DFT results

r2SCAN+rVV10 gives C₉H₁₃AgBr₂N₄S (space group P1̄) a nearest neighbours (C–H) of 1.08 Å, a nearest neighbours (C–N) of 1.33 Å, a nearest neighbours (C–S) of 1.69 Å, a nearest neighbours (H–Br) of 2.56 Å, a nearest neighbours (Ag–S) of 2.59 Å and a nearest neighbours (Ag–Br) of 2.68 Å.